DFT results

crystal & space group & functional & result \\
\hline
orthorhombic RuRh$_{3}$Al$_{4}$ & Pmmm & hybrid DFT (HSE06) & cell volume 104.4 Å³; number of atoms in the cell 8 \\
monoclinic SrNiSnSi & Pm & DFT (r2SCAN) & unit cell volume 170.7 Å³; number of formula units Z 2 \\
orthorhombic YAl$_{13}$N$_{14}$ & C222 & DFT (r2SCAN) & unit cell volume (Z = 2) 610.4 Å³; volume per atom 10.90 Å³ \\
monoclinic ScAlO$_{3}$ & C2/m & MACE-MPA-0 (machine-learned potential) & unit cell volume 212.4 Å³; number of formula units Z 4; volume per atom 10.62 Å³ \\
LiTe2O6 & Fd-3m & DFT (PBE) & volume of the conventional unit cell (Z = 8) 1144 Å³ \\
TbFeAg & Pnma & DFT (PBE) & volume of the unit cell (Z = 4) 238.7 Å³; volume per atom 19.89 Å³ \\
trigonal SrEuAu$_{2}$P$_{2}$ & P$\bar{3}$m1 & DFT (r2SCAN) & cell volume V 135.5 Å³; number of atoms in the cell 6; volume per atom 22.58 Å³ \\
Gd2CN2O2 & P-3m1 & DFT (r2SCAN) & volume of the unit cell 101.7 Å³; number of formula units Z 1; volume per atom 14.54 Å³ \\
monoclinic Ag$_{8}$Sn$_{2}$Sb & C2/m & DFT (r2SCAN) & unit cell volume 452.6 Å³; number of atoms in the cell 22; volume per atom 20.57 Å³ \\
HfZrV2Te8 & P2/m & PBE+D3(BJ) & cell volume V 311.6 Å³; number of formula units Z 1 \\
monoclinic In$_{4}$Ga$_{2}$Sb$_{5}$P & C2 & DFT (PBEsol) & unit cell volume 596.1 Å³; number of formula units Z 2 \\
Fe2CoPd2 & I4mm & EAM (force field) & unit cell volume 127.1 Å³; number of atoms in the cell 10 \\